double perovskite Sr2CdWO6 [No. 14]
functional: r2SCAN meta-GGA
conventional cell volume (Z = 2): 273.2 Å³
volume per atom: 13.66 Å³

Ge5SSeTe3 [No. 8]
functional: optB86b-vdW
conventional cell volume: 504.3 Å³
number of atoms in the cell: 20

intermetallic PdCu2 [No. 164]
functional: HSE06 hybrid DFT
conventional cell volume (3 atoms): 39.41 Å³

intermetallic CoIn2 [No. 70]
functional: r2SCAN meta-GGA
conventional cell volume (Z = 16): 887.0 Å³

intermetallic MnPtAg [No. 107]
functional: DFT (PBEsol)
conventional cell volume: 91.41 Å³
number of atoms in the cell: 6
volume per atom: 15.24 Å³

Sc2CSe [No. 160]
functional: DFT (PBE)
conventional cell volume (hexagonal axes, Z = 3): 256.0 Å³

monoclinic Ba2BiSbO6
functional: MACE-MPA-0 (machine-learned potential)
conventional cell volume: 326.3 Å³
number of formula units Z: 2
volume per atom: 16.31 Å³

CsTa2WSi6N12 [P-62m]
functional: r2SCAN meta-GGA
conventional cell volume: 284.2 Å³
number of atoms in the cell: 22

magnesium cadmium selenide Mg2Cd3Se5 [No. 160]
functional: r2SCAN meta-GGA
conventional cell volume (hexagonal axes, 30 atoms): 834.3 Å³

Sr4Se3S [No. 221]
functional: SevenNet-l3i5+D3(BJ) (machine-learned potential)
conventional cell volume (8 atoms): 234.4 Å³

rock-salt AgCl [Fm-3m]
functional: revPBE
conventional cell volume: 187.4 Å³
number of atoms in the cell: 8
volume per atom: 23.42 Å³

TiHfCSi [No. 160]
functional: SevenNet-l3i5 (machine-learned potential)
conventional cell volume (hexagonal axes, 12 atoms): 172.2 Å³

Be2Si2AsP3 [C2]
functional: r²SCAN+rVV10
conventional cell volume: 273.9 Å³
number of formula units Z: 2
volume per atom: 17.12 Å³

Sc2GaSn [P21/m]
functional: r2SCAN meta-GGA
conventional cell volume: 174.6 Å³
number of formula units Z: 2

Au3Zn [P-6m2]
functional: MACE-MPA-0 (machine-learned potential)
conventional cell volume: 69.47 Å³
number of formula units Z: 1
volume per atom: 17.37 Å³

yttrium scandium iridium chloride Y2ScIrCl3 [No. 11]
functional: DFT (PBEsol)
conventional cell volume (Z = 2): 343.0 Å³

magnesium lanthanum tin oxide MgLa2SnO6 [No. 148]
functional: SCAN
conventional cell volume (hexagonal axes): 384.5 Å³
number of atoms in the cell: 30

Ga3AlP4 [Cm]
functional: GFN1-xTB (tight binding)
conventional cell volume: 355.2 Å³
number of formula units Z: 2
volume per atom: 22.20 Å³

intermetallic Fe3CoGa [No. 166]
functional: r²SCAN+rVV10
conventional cell volume (hexagonal axes, 30 atoms): 350.4 Å³

Ge3Se2O4 [P1]
functional: DFT (PBEsol)
conventional cell volume: 157.1 Å³
number of atoms in the cell: 9

intermetallic IrPtCuAl [No. 47]
functional: HSE06 hybrid DFT
conventional cell volume: 53.58 Å³
number of atoms in the cell: 4
volume per atom: 13.39 Å³

intermetallic Ta3Ag [No. 65]
functional: r2SCAN meta-GGA
conventional cell volume: 141.9 Å³
number of formula units Z: 2
volume per atom: 17.74 Å³

sodium strontium tantalum telluride Na2SrTa2Te7 [No. 139]
functional: SevenNet-l3i5 (machine-learned potential)
conventional cell volume: 836.4 Å³
number of atoms in the cell: 24

RbLiGeF6 [P312]
functional: r²SCAN+D3(BJ)-ATM
conventional cell volume: 136.9 Å³
number of atoms in the cell: 9